r2SCAN meta-GGA predicts that Zr7Zn (P4/mmm, no. 123) has a width of hyperbolic range of 0.00 eV and a mean interband ε2 from 800 to 2500 nm of 58.
r2SCAN meta-GGA gives NiAuZn6 (P4/mmm, no. 123) a width of hyperbolic range of 0.00 eV and a mean interband ε2 from 800 to 2500 nm of 19.